| crystal | space group | case | theory | remark | result | lab value |
|---|---|---|---|---|---|---|
| LiCs2Sb | #216 | - | r2SCAN+D3(BJ) | - | volume 38.1 Å³/atom | - |
| PdSr2As2 | #12 | - | r2SCAN+rVV10 | - | resistivity times mean free path along worst axis 164 ×10⁻¹⁶ Ω m² | - |
| Bi15O16Te2Cl15 | #99 | - | HSE06+D3 | - | calculated band gap 1.83 eV | - |
| glassy 61.1HfO2–21.5Y2O3–17.4Al2O3 (mol%) | - | - | r2SCAN+rVV10 | a learned potential made the glass | density 6.80 g/cm³ | - |
| Ir3Ni | #194 | (30-31) surface plane | DFT-r2SCAN | - | surface energy 2.52 J/m2 | - |
| Bi4Ni4Hf3 | #121 | Te substituting for Bi, multiplicity 4, Wyckoff letter c, fractional position 0, 0.5, 0 | DFT-HSE06 | further charges may be stable | transition level above valence band (+1/0) 0.56 eV; transition level below conduction band (+1/0) 0.00 eV | - |
| stibiocolumbite (NbSbO4) | - | - | r2SCAN+rVV10 | - | density 5.77 g/cm³; energy above competing phases -37 meV/atom; cohesive energy 5.81 eV/atom | density 5.728 g/cm³ (stibiocolumbite, calculated from X-ray cell) |
| BaLa2In2S7 | Pbam | - | revPBE | - | lattice constant a 11.852 Å; lattice constant b 12.680 Å; lattice constant c 4.123 Å | - |
| RbAgCu2Br4 | I222 | - | r2SCAN+rVV10 | - | electron density of states mass 0.47 m_e; effective density of conduction states at 300 K 8.1e+18 per cm³; distance to the next conduction band 1.31 eV; hole mass 1.5 m_e; hole density of states mass 1.4 m_e; effective density of valence states at 300 K 4.3e+19 per cm³ | - |
| InCr2As3 | #156 | - | r2SCAN+rVV10 | - | volume 20.0 Å³/atom | - |
| KMnNpO6 | P312 | - | r2SCAN+U | - | energy of formation -2.20 eV/atom | - |
| PdK2As2 | #63 | n-type carriers | HSE06 + spin-orbit coupling | - | Seebeck coefficient at 300 K (doping 1e+18 per cm³) -686 μV/K; Seebeck coefficient at 300 K (doping 1e+19 per cm³) -488 μV/K; Seebeck coefficient at 300 K (doping 1e+20 per cm³) -291 μV/K; Seebeck coefficient at 300 K (doping 1e+21 per cm³) -102 μV/K | - |
| Ca2Sb | #139 | n-type carriers | r2SCAN + spin-orbit coupling | The undoped crystal's own electrons and holes change the coefficient by 10 μV/K or more up to 10¹⁹ per cm³ at 300 K, up to 10²⁰ at 600 K and up to 10²⁰ at 900 K, and the second set's often at heavier doping and lower temperature too. Those values hang on the gap, and on giving electrons and holes the same relaxation time. r2SCAN usually makes a gap too narrow. HSE06 gives these bands a gap of 0.43 eV | highest power factor over relaxation time (with a coefficient of at least 100 microvolt per K, 900 K) 18 ×10¹⁰ W/(m K² s) | - |
| BaLaNiS3 | Cmcm | - | DFT-HSE06 | - | calculated least direct gap 1.72 eV | - |
| Ti3Sr2BaO9 | #164 | biaxially strained by +0.8% in the (0001) plane | DFT-r2SCAN | - | hole mass (harmonic mean over directions) 1.176 m_e; energy relative to the unstrained cell 1.673 meV/atom; mean in-plane stress, positive in tension 3.057 GPa | - |
| TmB12C2 | #74 | - | DFT-r2SCAN | - | density 4.79 g/cm³; energy above competing phases 42 meV/atom; states at Fermi level 0.10 per eV per atom | - |